Calculated properties

1. Pd₅AgTe in P4/mmm: r²SCAN volume of the conventional unit cell 120.1 Å³, number of formula units Z 1
2. β-indium monoselenide: PBE+D3(BJ) conventional cell volume 236.1 Å³, number of formula units Z 4
3. Ca₂AuCu in Fm-3m: AM05 conventional cell volume (Z = 4) 358.2 Å³, volume per atom 22.39 Å³
4. IrP4 in Immm: PBE+D3(BJ) unit cell volume 148.9 Å³, number of atoms in the cell 10
5. Sr2In2Bi in Cmmm: r²SCAN volume of the unit cell (Z = 2) 325.6 Å³, volume per atom 32.56 Å³
6. TiTaMo₂ in Fm-3m: PET-OMAD-S (machine-learned potential) volume of the unit cell 253.4 Å³, number of formula units Z 4
7. copper: WC cell volume 45.47 Å³, number of atoms in the cell 4
8. NiPt₃ in Pmm2: r²SCAN conventional cell volume (4 atoms) 58.08 Å³
9. AgAlAsCl₇ in P6₃mc: r²SCAN+D4 cell volume V 563.8 Å³, number of atoms in the cell 20, volume per atom 28.19 Å³
10. sulfuric acid in C2/c: LDA unit-cell volume (Z = 4) 271.7 Å³, volume per atom 9.702 Å³
11. In₃Ga₂P₅ in I-4m2: HSE unit cell volume 469.2 Å³, number of formula units Z 2
12. Li₃CuAg₂At₆ in P31m: GGA-PBEsol unit-cell volume (Z = 1) 412.4 Å³